DFT results

[WC] rhombohedral PtCu4 in R-3m: density of states within about 0.4 eV of the Fermi level = 0.329 states/eV per atom
[LAK] bcc Ta: density of states within about 0.4 eV of the Fermi level = 1.171 states/eV per atom